DFT results

We ran MACE-MPA-0 (machine-learned potential) on half-Heusler lanthanum platinum bismuthide and found that its cell volume V (12 atoms) is 335.1 Å³.
When CuMnFeS4 (copper manganese iron sulfide) (P4122) is calculated with r2SCAN, the conventional cell volume is 477.7 Å³ and the number of atoms in the cell is 28.
When ZnN2H4Te (P21) is calculated with r2SCAN, the volume of the conventional unit cell (16 atoms) is 212.7 Å³ and the volume per atom is 13.30 Å³.
When In6BiSbTe4 (C2/m) is calculated with r2SCAN, the unit-cell volume (24 atoms) is 716.2 Å³.
When GeSbSe4 (C2/m) is calculated with r²SCAN+rVV10, the cell volume V (24 atoms) is 752.6 Å³.
We ran r²SCAN+D3(BJ)-ATM on Ca2MgSi3 (calcium magnesium silicide) (R-3m) and found that its unit-cell volume (hexagonal axes) is 351.3 Å³ and its number of atoms in the cell is 18.
We ran PBE on HgGaSe2 (mercury gallium selenide) (I-42m) and found that its volume of the conventional unit cell is 413.6 Å³ and its number of atoms in the cell is 16.
When YMg5Pd intermetallic (Cmcm) is calculated with r2SCAN, the unit cell volume (Z = 4) is 618.0 Å³.
When La2ScLuO6 (lanthanum scandium lutetium oxide) (P4/mmm) is calculated with MACE-MPA-0 (machine-learned potential), the unit cell volume is 143.0 Å³ and the number of formula units Z is 1.
We ran r2SCAN on Pd5Cu4 intermetallic (I4/mmm) and found that its unit cell volume (18 atoms) is 243.2 Å³.
We ran r2SCAN on Ag2HgSnSe2Te2 (C2) and found that its volume of the unit cell is 494.5 Å³, its number of formula units Z is 2 and its volume per atom is 30.91 Å³.
We ran PBEsol on Cd3Zn5S6Se2 (P3m1) and found that its unit cell volume is 352.0 Å³, its number of formula units Z is 1 and its volume per atom is 22.00 Å³.